Simulation summary

Cu₄As₂Se (No. 187) was studied in optB88-vdW, where its unit-cell volume (Z = 1) equals 136.7 Å³ and its volume per atom equals 19.53 Å³. Within PBEsol, HfPb (No. 221) is found to have a unit cell volume (2 atoms) of 45.20 Å³. Within PBE, Pt4Bi3Sb5 (R3) is found to have a unit cell volume (hexagonal axes) of 885.5 Å³ and a number of atoms in the cell of 36. Within PET-OMat-S (machine-learned potential), In₃N₂Sb (No. 44) is found to have a unit cell volume of 251.8 Å³ and a number of formula units Z of 2. Within PBEsol, InGaSbAlAs₄ (No. 82) is found to have a cell volume of 427.3 Å³, a number of atoms in the cell of 16 and a volume per atom of 26.71 Å³. Within HSE06, RuPd₂Si₄ (No. 166) is found to have a unit cell volume (hexagonal axes, 21 atoms) of 320.6 Å³. B1 zinc(II) oxide was studied in AM05, where its conventional cell volume equals 77.56 Å³ and its number of atoms in the cell equals 8. RbLi₂Sb (No. 166) was studied in r²SCAN, where its cell volume V (hexagonal axes) equals 361.4 Å³ and its number of formula units Z equals 3. Zr2I5Cl (Amm2) was studied in vdW-DF3-opt2, where its unit-cell volume (16 atoms) equals 583.2 Å³ and its volume per atom equals 36.45 Å³. Within MACE-MPA-0 (machine-learned potential), HfZr₃O₈ (No. 121) is found to have a volume of the conventional unit cell of 279.8 Å³, a number of atoms in the cell of 24 and a volume per atom of 11.66 Å³. Within r²SCAN, Ta₂MoC₂Si (No. 107) is found to have a cell volume V of 161.2 Å³ and a number of atoms in the cell of 12. Si₄Ge₃C (No. 215) was studied in MACE-MPA-0 (machine-learned potential), where its cell volume V equals 146.8 Å³ and its number of formula units Z equals 1. SbBP₂ (No. 115) was studied in PBE, where its unit cell volume equals 73.03 Å³ and its number of atoms in the cell equals 4. Sc₆C₃P (No. 11) was studied in r²SCAN, where its unit cell volume equals 312.2 Å³, its number of formula units Z equals 2 and its volume per atom equals 15.61 Å³. Within AM05, fcc elemental silver is found to have a volume of the conventional unit cell (4 atoms) of 67.23 Å³. Sr₈MnGe (No. 160) was studied in r²SCAN, where its volume of the unit cell (hexagonal axes) equals 1461 Å³ and its number of atoms in the cell equals 30.